Simulation summary

Na₃AgF₄ (#221) was studied in DFT-PBEsol, where its volume of the unit cell equals 107.3 Å³ and its number of formula units Z equals 1.

Co₂Ni₅Pd (#71) was studied in DFT-r2SCAN, where its volume of the conventional unit cell equals 180.5 Å³ and its number of atoms in the cell equals 16.

Gd2HgO4 (C2/m) was studied in DFT-r2SCAN, where its conventional cell volume equals 433.7 Å³ and its number of atoms in the cell equals 28.

Within DFT-HSE06, CuAu-ordered CuInS₂ (#115) is found to have a unit cell volume of 86.12 Å³ and a number of atoms in the cell of 4.

ReAlSi (#107) was studied in DFT-r2SCAN, where its unit cell volume equals 80.82 Å³ and its number of atoms in the cell equals 6.

CaAg2HfO4 (P42/nnm) was studied in DFT-r2SCAN, where its volume of the unit cell (16 atoms) equals 321.4 Å³.

Hg₄Se₃S (#38) was studied in MACE-MPA-0 (machine-learned potential), where its volume of the unit cell (16 atoms) equals 507.0 Å³.

HoMn₁₆Co₁₂ (#217) was studied in DFT-PBE, where its volume of the conventional unit cell (58 atoms) equals 664.1 Å³.

cubic Na₂WO₄ was studied in DFT-PBE, where its volume of the unit cell equals 791.4 Å³, its number of atoms in the cell equals 56 and its volume per atom equals 14.13 Å³.

Co2Pd6Cu (Fmmm) was studied in DFT-r2SCAN, where its unit cell volume equals 500.8 Å³ and its number of formula units Z equals 4.

Pb₃Ge₂Sn (#119) was studied in DFT-PBEsol, where its unit cell volume equals 402.8 Å³ and its number of formula units Z equals 2.

Mn(HCO₃)₂ (#15) was studied in r2SCAN+U+rVV10, where its unit cell volume equals 391.2 Å³ and its number of atoms in the cell equals 44.